Calculated properties

Within r2SCAN+rVV10, YPoBr (Pmmn) is found to have a mean electron effective mass of 0.79 m_e. ScSeF (C2/m) was studied in rVV10 (remark: doubtful), where its mean electron effective mass equals 1.06 m_e. Within r2SCAN+rVV10, C4H8Cl3GaO (P2_1/m) is found to have a mean electron effective mass of 1.30 m_e. Within r2SCAN, IrY3O6 (R-3) is found to have a mean electron effective mass of 4.90 m_e. cubic perovskite PbRbF3 (Pm-3m) was studied in r2SCAN, where its mean electron effective mass equals 0.68 m_e. Within PBEsol, Cu4KRbCl4I2 (Pm) is found to have a mean electron effective mass of 0.37 m_e. C10H13ClN6O3 (P-1) was studied in r2SCAN+rVV10, where its mean electron effective mass equals 6.70 m_e. GaLuB2O6 (R-3) (+3% biaxial strain in the (0001) plane) was studied in rSCAN, where its mean electron effective mass equals 0.56 m_e. AlAgTeS (Cc) was studied in r2SCAN+rVV10, where its mean electron effective mass equals 0.19 m_e. Within r2SCAN+U+rVV10, C4H12CoO9 (Cc) is found to have a mean electron effective mass of 45.00 m_e. RhPbRbF6 (F-43m) was studied in PBEsol, where its mean electron effective mass equals 0.78 m_e. Within r2SCAN, RbSbO5H4 (P-1) is found to have a mean electron effective mass of 0.50 m_e. Zn4CdMgS6 (Cm) was studied in r2SCAN, where its mean electron effective mass equals 0.21 m_e. Within r2SCAN+U, CrLi3NaSbO6 (C2) is found to have a mean electron effective mass of 0.73 m_e. C24H26N4O14Zn (P-1) was studied in r2SCAN+rVV10, where its mean electron effective mass equals 20.00 m_e. Within HISS+SOC, C16H12N2O8PtS4 (P-1) (at 8 GPa) is found to have a mean electron effective mass of 0.95 m_e. Within r2SCAN, Sr4AgF10 (R-3m) is found to have a mean electron effective mass of 3.30 m_e. Within r2SCAN, SrNa4Cl6 (Cmcm) is found to have a mean electron effective mass of 0.51 m_e. Within r2SCAN+rVV10, C16H14O4S (P-1) is found to have a mean electron effective mass of 29.00 m_e. AlBiAg2Se4 (Pmn2_1) was studied in r2SCAN+rVV10, where its mean electron effective mass equals 0.48 m_e. elpasolite CrNaRb2F6 was studied in r2SCAN+U, where its mean electron effective mass equals 3.60 m_e. Experiment gives SiO2 (amorphous) an electron mass of 0.5 m_e (film, tunnelling effective mass, thermally grown thin oxide, Fowler-Nordheim tunnelling). stishovite (SiO2) (P42/mnm) was studied in r2SCAN, where its mean electron effective mass equals 0.45 m_e. Ga4Al3P4As3 (R3m) was studied in PBEsol (remark: doubtful), where its mean electron effective mass equals 0.14 m_e. HgAg2ICl3 (Cm) was studied in r2SCAN+rVV10, where its mean electron effective mass equals 0.41 m_e.